Computed values

When Cs3AgBr4 (Pm-3m) is calculated with PET-OMAD-S (machine-learned potential) (remark: doubtful: the cell and its end members may not have kept one structure), the mixing energy relative to AgBr and CsBr in the Fm-3m structure is 176.8 meV per atom.